Simulation summary

Task: estimate the PBE result for PtAl3 [P2/m].
Answer: unit cell volume (4 atoms) 67.36 Å³